Ta2Sr4O9 [P-3c1] by r²SCAN -> entropy of lattice vibrations at 50 K 34 J/(mol K), entropy of lattice vibrations at 100 K 105 J/(mol K), entropy of lattice vibrations at 200 K 243 J/(mol K), entropy of lattice vibrations at 298 K 352 J/(mol K), entropy of lattice vibrations at 600 K 584 J/(mol K), entropy of lattice vibrations at 1000 K 768 J/(mol K)
Zn15Ni2Y2 [R-3m] by r²SCAN -> energy above the ground-state hull 58 meV atom⁻¹, E_coh per atom 2.36 eV/atom, DOS(E_F) 0.45 per eV per atom, band value of the electronic specific heat coefficient 20.1 mJ/(mol K²), density 7.43 g cm⁻³
Ru3Ca2B5 [C2] by r²SCAN -> energy above the ground-state hull 0.0 meV atom⁻¹, E_coh per atom 5.87 eV/atom, DOS(E_F) 0.24 per eV per atom, band value of the electronic specific heat coefficient 5.6 mJ/(mol K²), density 5.27 g cm⁻³
NaBr·2H2O [P21/c] by r2SCAN+rVV10 -> heat capacity at 50 K and constant volume 36.0 J/(mol K), heat capacity at 100 K and constant volume 69.6 J/(mol K), heat capacity at 200 K and constant volume 106.4 J/(mol K), heat capacity at 298 K and constant volume 124.8 J/(mol K), heat capacity at 600 K and constant volume 148.0 J/(mol K), heat capacity at 1000 K and constant volume 162.4 J/(mol K)
BeZr6I12 [R-3], element: Be by a learned potential, harmonic, at constant volume, on a structure that the potential relaxed and DFT didn't -> harmonic phonon heat capacity at 298 K calculated with a machine-learned potential 446 J/(mol K)
MgN3O9 [Cc] by r²SCAN -> energy above the ground-state hull 94 meV atom⁻¹, E_coh per atom 3.80 eV/atom, DOS(E_F) 0.45 per eV per atom, band value of the electronic specific heat coefficient 13.9 mJ/(mol K²), density 2.00 g cm⁻³
InCu2O4 [I41/a] by r²SCAN -> entropy of lattice vibrations at 50 K 7.0 J/(mol K), entropy of lattice vibrations at 100 K 30.8 J/(mol K), entropy of lattice vibrations at 200 K 85.4 J/(mol K), entropy of lattice vibrations at 298 K 133.7 J/(mol K), entropy of lattice vibrations at 600 K 238.7 J/(mol K), entropy of lattice vibrations at 1000 K 324.1 J/(mol K)
Pd3IrSc4 [P4/mmm] by r²SCAN -> energy above the ground-state hull 11 meV atom⁻¹, E_coh per atom 5.41 eV/atom, DOS(E_F) 0.56 per eV per atom, band value of the electronic specific heat coefficient 10.64 mJ/(mol K²), density 8.19 g cm⁻³, formation energy per atom including spin-orbit coupling -0.957 eV/atom
Ag3Pt [P4/mmm] by r²SCAN -> lowest ω_opt(Γ) (< 0 if imaginary) 71.17 cm⁻¹, average linear CTE at 300 K 15.70 10⁻⁶/K, Grüneisen constant γ at 300 K 2.580, isobaric heat capacity C_p at T = 300 K 101.64 J/(mol K), S at 298.15 K 168.16 J/(mol K)
Y2RuZn6 [P-3m1] by r²SCAN -> energy above the ground-state hull 29 meV atom⁻¹, E_coh per atom 2.95 eV/atom, DOS(E_F) 0.54 per eV per atom, band value of the electronic specific heat coefficient 11.34 mJ/(mol K²), density 7.12 g cm⁻³
Ir2Ru [P-3m1] by PBEsol+DMFT -> γ 7.323 mJ/(mol K²)
NiPS [P213] by r²SCAN -> energy above the ground-state hull 32 meV atom⁻¹, E_coh per atom 4.09 eV/atom, DOS(E_F) 0.53 per eV per atom, band value of the electronic specific heat coefficient 3.75 mJ/(mol K²), density 4.75 g cm⁻³
PuPaNa2Se4 [P2/m] by r2SCAN+rVV10 -> energy above the ground-state hull 24 meV atom⁻¹, E_coh per atom 4.59 eV/atom, DOS(E_F) 0.41 per eV per atom, band value of the electronic specific heat coefficient 7.68 mJ/(mol K²), density 6.66 g cm⁻³, formation energy per atom including spin-orbit coupling -1.625 eV/atom
AlGaN2 [Pmc21] by r²SCAN -> heat capacity at 50 K and constant volume 4.4 J/(mol K), heat capacity at 100 K and constant volume 18.4 J/(mol K), heat capacity at 200 K and constant volume 45.2 J/(mol K), heat capacity at 298 K and constant volume 64.8 J/(mol K), heat capacity at 600 K and constant volume 88.0 J/(mol K), heat capacity at 1000 K and constant volume 95.2 J/(mol K)
V4Mg2O9 [C2/c] by r2SCAN+U -> energy above the ground-state hull 43 meV atom⁻¹, DOS(E_F) 0.14 per eV per atom, band value of the electronic specific heat coefficient 4.8 mJ/(mol K²), density 4.42 g cm⁻³
VTiN2 [C2/m] by PBEsol+DMFT -> γ 8.324 mJ/(mol K²)